First-principles data

Formula & Symmetry & Method & Calculated min. direct gap [eV] \\
\hline
Sc$_{4}$TiO$_{8}$ & C2/m, no. 12 & hybrid DFT (HSE06) & 4.649 \\